compound; space group; functional; result
LaRu2Sn2B; P4/mmm; r²SCAN; "abs(CQ) for B 1.82 MHz; max. NQR freq. (B) 0.909 MHz"
ZnIn2Te4; P-42m; r2SCAN+rVV10; "abs(CQ) for In 27.2 MHz; max. NQR freq. (In) 4.49 MHz; Vzz(Te) -26.8 ×10²¹ V/m²; Te quadrupolar asymmetry parameter ηQ 0.40"
Sr2Pd3GaSn4; P-4m2; r²SCAN; "abs(CQ) for Ga 18.6 MHz; max. NQR freq. (Ga) 9.31 MHz"
LaCo3Cu2; P6/mmm; r²SCAN; "abs(CQ) for Co 46.3 MHz; max. NQR freq. (Co) 9.79 MHz; Vzz(Cu) -6.49 ×10²¹ V/m²; Cu quadrupolar asymmetry parameter ηQ 0.00; abs(CQ) for Cu 34.5 MHz; max. NQR freq. (Cu) 17.3 MHz"
C6H6ClO2PSn; P-1; r2SCAN+rVV10; "abs(CQ) for Cl 18.9 MHz; max. NQR freq. (Cl) 9.50 MHz"
CsNaTiTe3; C2/c; r2SCAN+rVV10; "abs(CQ) for Na 0.427 MHz; max. NQR freq. (Na) 0.214 MHz; Vzz(Ti) -1.23 ×10²¹ V/m²; Ti quadrupolar asymmetry parameter ηQ 0.65; abs(CQ) for Ti 7.36 MHz; max. NQR freq. (Ti) 1.51 MHz"
BaB2Te2S6; P-1; r2SCAN+rVV10; "abs(CQ) for B 2.15 MHz; max. NQR freq. (B) 1.11 MHz; Vzz(Te) -83.8 ×10²¹ V/m²; Te quadrupolar asymmetry parameter ηQ 0.13"
Cs2La2HfS6; C2/m; r2SCAN+rVV10; "abs(CQ) for La 38.7 MHz; max. NQR freq. (La) 8.29 MHz; Vzz(Hf) -2.09 ×10²¹ V/m²; Hf quadrupolar asymmetry parameter ηQ 0.06; abs(CQ) for Hf 170 MHz; max. NQR freq. (Hf) 36.4 MHz"